DFT results

Formula & Space group & Case & Theory & Wavenumber below which vibrational modes carry 50% of the heat current [cm-1] & Wavenumber below which vibrational modes carry 90% of the heat current [cm-1] \\
\hline
Na2CaV4O12 & P4/nbm & at 300 K & r²SCAN & 58 & 243 \\
MnAl2Te4 & I-42m & temperature: 600 K & r2SCAN+rVV10 & 37 & 80 \\
ZnGeTeO6 & P312 & at 600 K & r²SCAN & 88 & 353 \\
MgSiS3 & P21/m & temperature: 300 K & r2SCAN+rVV10 & 63 & 212 \\